Simulation summary

Calculations on Na2ZrCl6 (R-3, no. 148) with PET-OMAD-S+D3(BJ) (machine-learned potential) yield a unit cell volume (hexagonal axes) of 648.0 Å³ and a number of formula units Z of 3.